Simulation summary

## Ni2Sn3, (0001)-oriented slab, ≈12 Å thick, Sn → In substitution at the outermost Sn sites
PBEsol+DMFT results
Sommerfeld constant: 4.320 mJ/(mol K²)

## 1T-NbS2 in P-3m1
PBEsol+DMFT results
Sommerfeld constant: 5.415 mJ/(mol K²)
lab value: NbS2 (phase not stated): Sommerfeld coefficient = 10.71 mJ/(mol K²)